First-principles data

Q: What does r2SCAN meta-GGA give for HfPdPtGa (No. 216)?
A: The total DOS at the Fermi energy calculated with SOC is 0.47 per eV per atom.

Task: estimate the r2SCAN meta-GGA result for orthorhombic antiperovskite Ca3AsN.
Answer: average Bader volume of Ca 14.1 Å^3, average Bader volume of As 44.8 Å^3 and average Bader volume of N 19.5 Å^3

Q: What does r2SCAN meta-GGA give for Mo2Rh2Pt (No. 15)?
A: The imaginary part of the interband dielectric function at 0.5 eV is 132, the imaginary part of the interband dielectric function at 0.75 eV is 86, the imaginary part of the interband dielectric function at 1 eV is 72, the imaginary part of the interband dielectric function at 1.25 eV is 57, the imaginary part of the interband dielectric function at 1.5 eV is 47 and the imaginary part of the interband dielectric function at 2 eV is 41.

Task: estimate the r²SCAN+rVV10 result for KAuSe2 (No. 127) (calculated at 600 K).
Answer: phonon thermal conductivity along the a axis 0.43 W/m·K, κL,b 0.43 W/m·K and lattice thermal conductivity along the c axis 3.5 W/m·K

Task: estimate the r²SCAN+U and HSE06 result for cobalt(II) orthoborate (No. 58).
Answer: static k value 8.5

Q: What does r2SCAN meta-GGA give for a (021)-oriented Dy2Ni3Si5 surface (No. 72) (spin polarisation off)?
A: The work function φ is 4.26 eV.

Q: What does r²SCAN+rVV10 give for amorphous Sb21Si18S61 (remark: a learned potential made the glass; this method failed its lab check; its conductivities tend to be low)?
A: The thermal conductivity at 100 K from Allen-Feldman theory is 0.132 W/m·K, the thermal conductivity at 150 K from Allen-Feldman theory is 0.146 W/m·K, the thermal conductivity at 200 K from Allen-Feldman theory is 0.155 W/m·K, the thermal conductivity at 250 K from Allen-Feldman theory is 0.160 W/m·K, the thermal conductivity at 400 K from Allen-Feldman theory is 0.167 W/m·K and the thermal conductivity at 500 K from Allen-Feldman theory is 0.170 W/m·K.

Q: What does r²SCAN and r²SCAN+rVV10 give for tricalcium dibismuthide (No. 164)?
A: The static k value is 15.6.